Within r²SCAN, Y2Ni5Si4 (Fmmm) is found to have an energy above hull of 103 meV/atom, a cohesive energy of 5.28 eV/atom, a states at Fermi level of 0.62 per eV per atom, an unenhanced Sommerfeld coefficient of 16.2 mJ/(mol K²) and a density of 6.03 g/cm³.